Formula & Symmetry & Method & Remark & Total magnetic moment [μB per formula unit] \\
\hline
Nb3AsS3 & P63/m & r²SCAN & - & 0.00 \\
tetragonal MnCo2PtNi4 & P4/mmm & vdW-DF-cx & another spin order may be lower & 8.53 \\